Crystal; Space group; Case; Functional; Remark; Result
CuNiCr2O8; C2/m, No. 12; -; r2SCAN+U; has imaginary modes; "largest imaginary phonon frequency -116 1/cm; highest phonon frequency ω_max 1014 1/cm; highest zone-center longitudinal optical phonon frequency 1014 1/cm"
KNa2CrH6; P21/c, No. 14; -; DFT-r2SCAN; -; atomic volume 12.8 Å^3/atom
Nb2O2(Se2O5)(SeO3)2; Pc; interstitial O; DFT-HSE06; further charges may be stable; "(2-/0) defect level above the top of the valence band 2.30 eV; (2-/0) defect level below the bottom of the conduction band 1.41 eV"
Y2ScCu4Ge2Si2; Immm, No. 71; -; DFT-r2SCAN; -; "Y-site V_zz 3.40 ×10²¹ V/m²; EFG asymmetry (Y) 0.06; Sc-site V_zz -1.53 ×10²¹ V/m²; EFG asymmetry (Sc) 0.67; Sc quadrupolar coupling constant C_Q (absolute value) 8.15 MHz; position of the highest-frequency peak in the scandium NQR spectrum 1.66 MHz"
Nb5Ru3; Im-3m, No. 229; -; DFT-r2SCAN; -; "theoretical density 9.83 g/cm3; energy relative to competing phases 3 meV atom⁻¹; cohesive energy E_c 6.66 eV/atom; D(E_F) 0.70 per eV per atom"
TaNb2Mo2W6; Cm, No. 8; (100)-plane biaxial strain: -3%; DFT-r2SCAN; -; "longest Mo bond length in the first coordination shell 2.806 Å; ε_⊥ (normal to the (100) plane) 2.722 %"
TaRu7; P-6m2, No. 187; neutral missing ruthenium atom (VRu), 3j site at (0.5, 0.5, 0), Ru-rich conditions; DFT-r2SCAN; -; "formation energy without structural relaxation 2.58 eV; change in net magnetisation 0.0 Bohr magnetons"
K2CaPu3O12; C2/m; -; DFT-HSE06; -; calculated smallest direct band-gap energy E_g,dir 2.64 eV
AgPS; Pnma, No. 62; -; DFT-HSE06; -; formation energy -0.17 eV/atom
La3MnInS7; P63; at 300 K; DFT-r2SCAN; -; "a-axis lattice thermal conductivity of a single 100 nm grain 0.83 W/m·K; single-grain lattice thermal conductivity κ_l (b axis, 100 nm grain) 0.83 W/m·K; intragrain lattice thermal conductivity along c for a grain size of 100 nm 1.3 W/m·K"
PdAgZnGa; F-43m; -; DFT-r2SCAN; -; "occupation n_4s per Ga atom 1.3; E_F-referenced center of mass of the occupied Ga 4s partial DOS -7.24 eV; occupation n_4p per Ga atom 2.8; E_F-referenced center of mass of the occupied Ga 4p partial DOS -3.70 eV"
Sr0.5Pb0.5Hf0.5Sn0.5O3/LaAl0.25Lu0.75O3 on Sr0.5Pb0.5Hf0.5Sn0.5O3(001); -; -; a dielectric-dependent hybrid with spin–orbit coupling; this method failed a lab check: barrier for electrons; conduction-band offset (LaAl0.25Lu0.75O3 minus Sr0.5Pb0.5Hf0.5Sn0.5O3) 1.86 eV
Bi2Cu2HfO4Se2; I4/mmm, No. 139; -; r2SCAN shifted to the HSE06 gap; -; "calculated excess of the optical onset over the energy gap 0.39 eV; direct absorption onset at α = 10 μm⁻¹ 2.26 eV; direct optical absorption coefficient α at λ = 589 nm 7.3 per μm; ideal solar conversion efficiency of a 0.5 micron thick PV cell without phonon-assisted absorption 20.4 %"
SnGeO2; Pc; +0.5% biaxial strain in the (010) plane; r2SCAN+rVV10; -; "strong-absorption onset (α = 10 μm⁻¹) 3.198 eV; spectral reflectance at 589 nm 21.09 %; optical constant n at 589 nm 2.699; extinction coefficient at 589 nm 0.002; optical constant n at 193 nm 1.646; extinction coefficient at 193 nm 1.282"
LaMg2; P63/mmc, No. 194; -; DFT-r2SCAN; -; "La-site V_zz 3.67 ×10²¹ V/m²; EFG asymmetry (La) 0.00; La quadrupolar coupling constant C_Q (absolute value) 18.3 MHz; position of the highest-frequency peak in the lanthanum NQR spectrum 3.91 MHz"
MgY2GeO6; R-3; -; HLE16; doubtful; directional harmonic mean hole mass ⟨1/m_h*⟩⁻¹ 1.356 m₀
SrZnGe; P-6m2, No. 187; -; DFT-r2SCAN; -; "reflectance at a wavelength of 450 nm 29 %; reflectance at a wavelength of 550 nm 51 %; reflectance at a wavelength of 633 nm 51 %; reflectance at a wavelength of 650 nm 50 %"
Cu2ZnTiS4; I-42m, No. 121; -; DFT-r2SCAN; -; "⟨V_Bader⟩(Cu) 13.5 Å^3; ⟨V_Bader⟩(Zn) 12.9 Å^3; ⟨V_Bader⟩(Ti) 10.6 Å^3; ⟨V_Bader⟩(S) 25.0 Å^3"
YMnSi2; Cmcm, No. 63; -; DFT-r2SCAN; -; "plasma energy 2.38 eV; Fermi-surface rms average of v_F 3.59 ×10⁵ m/s; ρ_0 × λ 33.8 ×10⁻¹⁶ Ω m²; minimum plasma energy ħω_p 2.19 eV; maximum plasma energy ħω_p 2.58 eV; ρλ product along the best axis 29.7 ×10⁻¹⁶ Ω m²"
Mg3InGa2; P4/mmm, No. 123; -; DFT-r2SCAN; -; "In-site V_zz -2.08 ×10²¹ V/m²; EFG asymmetry (In) 0.00; In quadrupolar coupling constant C_Q (absolute value) 38.8 MHz; position of the highest-frequency peak in the indium NQR spectrum 6.47 MHz; Ga-site V_zz -3.23 ×10²¹ V/m²; EFG asymmetry (Ga) 0.00"
MgCd2SbClI2; Pm, No. 6; -; DFT-r2SCAN; -; frequency of the lowest Γ-point optical mode (negative values denote imaginary frequencies) 24.14 1/cm
K4AgCd3F12; Im-3m, No. 229; -; DFT-r2SCAN; -; "⟨V_Bader⟩(K) 21.3 Å^3; ⟨V_Bader⟩(Ag) 14.4 Å^3; ⟨V_Bader⟩(Cd) 13.6 Å^3; ⟨V_Bader⟩(F) 16.3 Å^3"
NaCu9; P4/nmm; -; DFT-r2SCAN; -; "shear modulus 24 GPa; elastic modulus (E) 61 GPa"
paraelectric potassium selenate; -; -; DFT-r2SCAN; -; "distance between the nearest selenium and oxygen atoms 1.64 Å; distance between the nearest potassium and oxygen atoms 2.62 Å"
CrZrO4; P2/c, No. 13; temperature: 300 K; r2SCAN+U; -; "a-axis lattice thermal conductivity of a single 100 nm grain 7.1 W/m·K; single-grain lattice thermal conductivity κ_l (b axis, 100 nm grain) 5.1 W/m·K; intragrain lattice thermal conductivity along c for a grain size of 100 nm 7.3 W/m·K"
Fe2TeSeS2; Pm; +3% biaxial strain in the (100) plane, other dimensions held; DFT-HSE06; -; calculated smallest valence-to-conduction band gap at the same k-point 0.577 eV
MnRh2IrO8; Cmmm, No. 65; -; r2SCAN+U; metallic, and in good metals electrons carry most of the heat; "Pugh's ductility index (B/G) 2.49; v_l 7.08 km s⁻¹; S-wave velocity V_S 3.62 km s⁻¹; average speed of sound 4.06 km s⁻¹; Debye temp. 557 K; theoretical minimum κ_L 1.7 W/m·K"
Ba2SrAlO; P4/mmm; -; r2SCAN+rVV10; -; "occupation n_5p per Ba atom 5.9; E_F-referenced center of mass of the occupied Ba 5p partial DOS -13.89 eV; occupation n_3p per Al atom 3.3; E_F-referenced center of mass of the occupied Al 3p partial DOS -0.71 eV; occupation n_2p per O atom 5.4; E_F-referenced center of mass of the occupied O 2p partial DOS -3.79 eV"
Sr2RhSbO6; P21/c, No. 14; strontium on the rhodium site (SrRh), Δμ at the growth limit of lowest defect ΔH_f; r2SCAN with HSE06 band edges; further charges may be stable; "E_f(q = 0, E_F = E_VBM) 2.16 eV; E_f(q = -1, E_F = E_VBM) 2.52 eV"
C13H18N4O2; P-1; -; r2SCAN+rVV10; -; "electron effective mass along a direction 13° from [1−11] 4.5 m₀; electron effective mass along a direction 10° from [10−1] 16 m₀; electron effective mass along a direction 14° from [110] 35 m₀"
Ni15PdZn4; P4/mmm, No. 123; -; DFT-r2SCAN; -; "Ni 3d partial density of states at the Fermi level per eV per Ni atom 0.85; Pd 4d partial density of states at the Fermi level per eV per Pd atom 1.00; Zn 3d partial density of states at the Fermi level per eV per Zn atom 0.022"
titanium arsenide; P-6m2, No. 187; (0001)-plane biaxial strain: -1%; WC; -; "DOS within ~0.2 eV of E_F 0.687 states/eV per atom; avg. Fermi velocity v_F 2.654 10⁵ m/s; spin polarization around the Fermi energy -11.74 %; maximum site-projected spin moment 0.490 Bohr magnetons"